Within r2SCAN, cubic AlZn3Se4 (P-43m, cubic) is found to have a net magnetization of 0.00 μ_B/atom.